Simulation summary

| formula | symmetry | case | theory | remark | result |
|---|---|---|---|---|---|
| orthorhombic BaRuSi | Cmcm | - | r²SCAN+rVV10 | - | principal EFG component V_zz at the Ba site -3.02 ×10²¹ V/m²; EFG asymmetry (Ba) 0.44; size of the Ba NMR quadrupolar coupling C_Q 17.3 MHz; highest NQR transition frequency for Ba 8.90 MHz; principal EFG component V_zz at the Ru site 9.95 ×10²¹ V/m²; EFG asymmetry (Ru) 0.06 |
| cubic IrPdCuSn | F-43m | - | r2SCAN | elastically unstable | density 13.2 g cm⁻³ |
| tetragonal Na2ScGaS4 | I-4 | - | PBEsol | - | lowest zone-center optical phonon frequency (negative if imaginary) 85.81 cm⁻¹; average ε_∞ 4.562; long-wavelength index of refraction (isotropic average) 2.136; birefringence n_∥ − n_⊥ relative to the optic axis -0.026 |
| Ni3PtAl4 | R3 | - | r2SCAN | - | elastic tensor component C15 -0.6 GPa |
| Ag(111)–corundum-type In2O3(0001) interface | - | - | r²SCAN+rVV10 | this method failed a lab check: a work of adhesion's change between two substrates | W_sep 1.18 J/m^2; work of adhesion W_ad (at most 2γ_metal) 1.18 J/m^2; Young's contact angle 93 deg |
| SrSiF | R-3m | - | r2SCAN | - | m_h* (ab plane) 3.2 m₀; effective hole mass along the crystallographic c axis 0.59 m₀ |
| Li3TeI | P21/m | - | r²SCAN+rVV10 | - | electron effective mass along the b axis 0.38 m₀; conduction-band effective mass at 13° from [101] 0.44 m₀; conduction-band effective mass at 14° from [10−1] 0.55 m₀ |
| rhombohedral PbSc2SnO6 | R3 | - | MACE-MPA-0+D3(BJ) (machine-learned potential) | - | lowest zone-center optical phonon frequency (negative if imaginary) 86.34 cm⁻¹ |
| orthorhombic MgCdZn3Se5 | Imm2 | - | TASK | - | theoretical minimum direct band gap 2.759 eV |
| rhombohedral Fe12P5 | R32 | - | r2SCAN | - | net magnetic moment μ 1.4 μ_B/atom |
| Be2GeS4 | I-4 | temperature: 300 | r²SCAN+rVV10 | - | LTC in the direction of easiest heat flow at room temperature from the phonon Boltzmann equation at the r2SCAN level 25.55 W/(m K); directionally averaged lattice thermal conductivity κ_l at room temperature for a monoisotopic composition (Peierls–Boltzmann equation, r2SCAN) 26.88 W/(m K); Γ_4ph/Γ_total of heat-carrying phonons at room temperature (r2SCAN, BTE) 3.0 %; κ-weighted median phonon MFP (r2SCAN, BTE, 300 K) 123.7 nm; BTE-calculated LTC along the a axis at room temperature using r2SCAN 25.55 W/(m K); κ_L along b at room temperature (r2SCAN, phonon BTE) 25.55 W/(m K) |
| NiCu | C2/m | (001) surface, 7.7 Å film | PBEsol | - | net magnetic moment μ 0.1 μ_B/atom |